DFT results

We ran HSE12s on the (101) surface of HfTa4Si3 in I4/mcm (11.3 Å film) and found that its calculated band gap is 0.00 eV.
We ran an optimally tuned hybrid with spin-orbit coupling on triclinic Ra2WO5 (radium tungsten oxide) in P1 and found that its calculated band gap is 4.98 eV.